First-principles data

Q: What does r2SCAN meta-GGA give for BaHf(BO$_{3}$)$_{2}$ [R-3c, #167] (remark: without LO-TO splitting)?
A: The highest phonon wavenumber at q = 0 (without LO–TO splitting) is 1263 cm^-1.

Q: What does r2SCAN+rVV10 give for La4SnBiSe2 [P2/m]?
A: The Se 4p partial density of states at the Fermi level per eV per Se atom is 0.046.

Q: What does r2SCAN+U give for Na$_{2}$Co(SeO$_{4}$)$_{2}$·2H$_{2}$O [P-1, #2] (temp. 300 K)?
A: The median mean free path of heat-carrying phonons is 10 nm, the median v$_{g}$ (heat carriers) is 2.6 km/s and the median phonon lifetime (heat-carrying modes) is 3.8 ps.

Q: What does r2SCAN meta-GGA give for Mg$_{4}$PtZn$_{2}$ [R-3m, #166]?
A: The D(E$_{F}$) with spin-orbit interaction is 0.27 per eV per atom and the E$_{coh}$ (SOC) is 2.44 eV per atom.

Task: estimate the HSE06+SOC result for n-type carriers in InAlO$_{2}$ [R-3m, #166].
Answer: maximum S²σ/τ at room temperature 29 ×10¹⁰ W/(m K² s), maximum S²σ/τ at 600 K 70 ×10¹⁰ W/(m K² s) and maximum S²σ/τ at 900 K 130 ×10¹⁰ W/(m K² s)

Q: What does r2SCAN+rVV10 give for C$_{3}$H$_{6}$ClNO [P2$_{1}$/c, #14]?
A: The calculated E$_{g}$^dir is 5.26 eV.

Q: What does r2SCAN with HSE06 band edges give for Al on Zn's site in Mg2Zn3SeS4 [I-4m2] (site 2a at 0 0 0)?
A: The charge-state transition level (+/0) referenced to the VBM is 3.48 eV and the donor ionization energy (+/0) is 0.05 eV.

Q: What does r2SCAN meta-GGA give for La2ScAlS6 [P2_1/c, #14]?
A: The maximum polar-mode LO frequency ω$_{LO}$ is 410 cm^-1.

Q: What does r2SCAN with HSE06 band edges give for an aluminum dopant on a silicon site in Cd$_{2}$GeSiP$_{4}$ [I-4, #82]?
A: The acceptor ionization energy (0/−) is 0.03 eV and the charge-state transition level (0/−) under the CBM is 2.05 eV.

Task: estimate the r2SCAN meta-GGA result for AuP [Imma, #74] (temp. 300 K).
Answer: phonon frequency below which 50% of the heat is carried for a grain size of 100 nm 64 cm^-1 and phonon frequency below which 90% of the heat is carried for a grain size of 100 nm 223 cm^-1

Q: What does r2SCAN+rVV10 give for C13H17ClN2O [P-1]?
A: The rigidity modulus is 6.8 GPa, the E is 17.4 GPa, the Poisson's ratio is 0.28, the mass density is 1.39 g/cc, the K is 12.7 GPa and the elastic anisotropy (universal index) is 2.0.

Task: estimate the HSE06 hybrid DFT result for CsScO2 [P63/mmc].
Answer: minimum optical phonon frequency ω$_{min}$ at the Γ point (imaginary modes negative) 47.25 cm^-1